DFT results

BaEr₂CoO₅ (Pnma) / r²SCAN+U / Neel temperature without 4f moments 4.7 K / mean field temperature without 4f moments 7.0 K / Curie Weiss temperature without 4f moments -5.3 K / magnon bandwidth 1.5 meV / fastest magnon speed 0.92 km/s / slowest magnon speed 0.21 km/s
Ba₂Nd₂Fe₄O₁₁ (Cmmm) / DFT-r2SCAN / Neel temperature without 4f moments 738 K / mean field temperature without 4f moments 1070 K / Curie Weiss temperature without 4f moments -1050 K / magnon bandwidth 138 meV / fastest magnon speed 47 km/s